According to MACE-MPA-0 (machine-learned potential), tetragonal RuRh2Co [P4/mmm, No. 123] has a unit cell volume (Z = 1) of 53.99 Å³ and a volume per atom of 13.50 Å³.
According to optB86b-vdW, rhombohedral In3Se4 [R-3m, No. 166] has a unit cell volume (hexagonal axes) of 533.8 Å³ and a number of formula units Z of 3.
At the GGA-PBEsol level, orthorhombic InGaAsBi [Pmm2, No. 25] shows a unit cell volume (Z = 1) of 119.3 Å³.
According to MACE-MPA-0 (machine-learned potential), trigonal Ba3O2Te [P-3m1, No. 164] has a unit cell volume of 167.6 Å³, a number of atoms in the cell of 6 and a volume per atom of 27.93 Å³.
According to revPBE0, SrB2Te4 [Cccm] has a unit cell volume (Z = 4) of 827.9 Å³.
At the PBE+U level, Ca2MgCr2O7 [Cmc21] shows a unit cell volume of 537.6 Å³, a number of atoms in the cell of 48 and a volume per atom of 11.20 Å³.
According to GGA-PBEsol, rhombohedral Cs2Rb2KCuBi2 [R-3m, No. 166] has a unit cell volume (hexagonal axes) of 995.2 Å³ and a number of formula units Z of 3.
According to PET-OMat-S (machine-learned potential), hexagonal LiCd3 [P6_3/mmc, No. 194] has a unit cell volume of 163.5 Å³ and a number of formula units Z of 2.
According to r2SCAN meta-GGA, orthorhombic SrNiPb2 [Cmcm, No. 63] has a unit cell volume of 427.1 Å³, a number of formula units Z of 4 and a volume per atom of 26.70 Å³.
At the GGA-PBE level, orthorhombic TiTaCo [Fddd, No. 70] shows a unit cell volume of 729.6 Å³ and a number of atoms in the cell of 48.
According to WC, tetragonal Mg2Hg3S5 [I-4m2, No. 119] has a unit cell volume (20 atoms) of 478.9 Å³.
At the PET-OMAD-S (machine-learned potential) level, tetragonal Sr4SnS5 [I4/mmm, No. 139] shows a unit cell volume of 521.6 Å³ and a number of atoms in the cell of 20.
At the PET-OMat-S (machine-learned potential) level, tetragonal Ag2CdSiS4 [I-42m, No. 121] shows a unit cell volume (16 atoms) of 364.6 Å³ and a volume per atom of 22.79 Å³.
According to PBE+D3(BJ), rhombohedral MgCuPBr [R3m, No. 160] has a unit cell volume (hexagonal axes, Z = 3) of 239.7 Å³.
According to r²SCAN+rVV10, tetragonal LiFe2SiP [I4mm, No. 107] has a unit cell volume (10 atoms) of 128.9 Å³ and a volume per atom of 12.89 Å³.
At the r²SCAN+rVV10 level, GeSe [Amm2] shows a unit cell volume (12 atoms) of 286.6 Å³ and a volume per atom of 23.88 Å³.
According to r2SCAN meta-GGA, hexagonal InHf3N2 [P6_3/mmc, No. 194] has a unit cell volume (Z = 2) of 179.8 Å³ and a volume per atom of 14.98 Å³.
At the rMS-RPBEl level, ZrMoZn4 [F-43m] shows a unit cell volume of 360.3 Å³ and a number of formula units Z of 4.
At the r2SCAN meta-GGA level, hexagonal AuPd4In3 [P-6m2, No. 187] shows a unit cell volume of 149.5 Å³, a number of atoms in the cell of 8 and a volume per atom of 18.68 Å³.
According to MACE-MPA-0 (machine-learned potential), orthorhombic Ag3Cu [Pmmn, No. 59] has a unit cell volume of 132.9 Å³ and a number of formula units Z of 2.
According to r2SCAN meta-GGA, LiGe [R-3m] has a unit cell volume (hexagonal axes, 12 atoms) of 216.6 Å³.
According to vdW-DF2, Ag7AsS6 [P213] has a unit cell volume of 1350 Å³ and a number of atoms in the cell of 56.
At the GGA-PBE level, orthorhombic LiBeBrCl2 [Cmc2_1, No. 36] shows a unit cell volume (20 atoms) of 480.4 Å³ and a volume per atom of 24.02 Å³.
At the PET-OMat-S (machine-learned potential) level, cubic HfZr2In [Fm-3m, No. 225] shows a unit cell volume of 356.0 Å³ and a number of atoms in the cell of 16.